r²SCAN run on BaLu2CdO5 (Cmcm) finished: unit-cell volume (Z = 4) = 533.5 Å³
HSE06 run on LaAuSe₂ (Pc) finished: unit-cell volume = 257.2 Å³, number of formula units Z = 2
r²SCAN+rVV10 run on Li₃AlS₃ (P2₁) finished: unit-cell volume = 247.0 Å³, number of formula units Z = 2
PBEsol run on SnGe₅ (P2₁/m) finished: unit-cell volume = 297.4 Å³, number of formula units Z = 2
PBEsol run on ZnAuInO₄ (R3m) finished: unit-cell volume (hexagonal axes) = 271.9 Å³, number of formula units Z = 3
PBEsol run on Mn₂VNbO₆ (R3) (remark: not the ground state) finished: unit-cell volume (hexagonal axes) = 323.5 Å³, number of atoms in the cell = 30
r²SCAN run on LaBi₃Ni₄O₁₂ (P1) finished: unit-cell volume = 225.8 Å³, number of formula units Z = 1
r²SCAN+rVV10 run on Ag(TeO₃)Cl (P-1) finished: unit-cell volume (Z = 4) = 421.0 Å³